Computed values

formula, symmetry, method, result
CaO5Sr4, No. 87, vdW-DF3-opt2, cell volume V 328.3 Å³; number of formula units Z 2
Ag2MgSnTe4, No. 82, r2SCAN+rVV10, unit-cell volume 528.5 Å³; number of formula units Z 2
Hf4PdRh, No. 65, PBEsol, unit cell volume (12 atoms) 221.9 Å³
Co8FeSe8, No. 225, PET-OMat-S (machine-learned potential), cell volume (68 atoms) 1101 Å³
CrGe2Zn2, No. 44, PET-OMat-S (machine-learned potential), unit cell volume 180.3 Å³; number of atoms in the cell 10; volume per atom 18.03 Å³
KBiO3 (potassium bismuthate), No. 63, r²SCAN, conventional cell volume 303.6 Å³; number of atoms in the cell 20
BiGaGeSe, No. 156, r2SCAN+D3(BJ), cell volume V (4 atoms) 112.3 Å³
LaYBiO2, P4/mmm, PBEsol, unit cell volume (10 atoms) 212.0 Å³
NiPtRu2, No. 123, PBEsol, cell volume 52.43 Å³; number of formula units Z 1
Ge2HfN2Zr3, No. 156, MACE-MPA-0 (machine-learned potential), unit cell volume 126.1 Å³; number of formula units Z 1
CrCuN2Rb, No. 115, PBEsol, volume of the unit cell (Z = 1) 78.24 Å³; volume per atom 15.65 Å³
AlTaTi2, No. 123, WC, cell volume V (4 atoms) 66.77 Å³
Ca3Ag3As2P, P3, PET-OMat-S+D3(BJ) (machine-learned potential), unit-cell volume 363.2 Å³; number of atoms in the cell 18
La2SnS4, I-42d, r2SCAN+rVV10, volume of the unit cell (Z = 4) 665.0 Å³
O6RuSnSr2, No. 12, PBE, unit cell volume 262.2 Å³; number of formula units Z 2
Al4AsIn2N5, No. 156, vdW-DF3-opt2, volume of the conventional unit cell (Z = 1) 167.1 Å³; volume per atom 13.93 Å³
Nb2S8VW, No. 25, r2SCAN+D3(BJ), unit cell volume (Z = 1) 224.2 Å³
ordered Hg0.75Zn0.25Te, No. 25, Stillinger-Weber (force field), unit-cell volume 258.2 Å³; number of atoms in the cell 8; volume per atom 32.27 Å³
SrSO4, I41/a, HSE06, volume of the unit cell 309.6 Å³; number of atoms in the cell 24
Au2HgSr, No. 225, r²SCAN, unit cell volume (Z = 4) 383.4 Å³; volume per atom 23.96 Å³
Cu3Pd, No. 166, PBEsol, "unit cell volume (hexagonal axes, Z = 3) 146.4 Å³"
As4In8NP3, No. 160, revPBE, "volume of the conventional unit cell (hexagonal axes, Z = 3) 1317 Å³"
CoFe3Ir2, No. 65, r²SCAN, conventional cell volume 155.2 Å³; number of atoms in the cell 12
Ba2C3, No. 58, PBEsol, volume of the conventional unit cell (Z = 2) 225.3 Å³; volume per atom 22.53 Å³
Ag7As8CuO32Sr8, No. 5, r2SCANh, unit-cell volume (Z = 2) 1679 Å³
EuGeO5Zr, No. 2, PBE+U, unit cell volume (Z = 2) 233.4 Å³
AlO6RhSr2, No. 225, r²SCAN, unit cell volume 454.0 Å³; number of atoms in the cell 40; volume per atom 11.35 Å³
Ge7Si, No. 156, PBEsol, conventional cell volume 180.3 Å³; number of formula units Z 1
As4BIn4N, No. 160, r²SCAN, unit cell volume (hexagonal axes) 682.6 Å³; number of atoms in the cell 30
CdMgSeTe, No. 25, PBEsol, volume of the unit cell 121.4 Å³; number of formula units Z 1
AgCu4, No. 123, r²SCAN, unit cell volume 126.5 Å³; number of atoms in the cell 10; volume per atom 12.65 Å³
As2BaPt, No. 10, MS2, unit cell volume (4 atoms) 100.2 Å³; volume per atom 25.05 Å³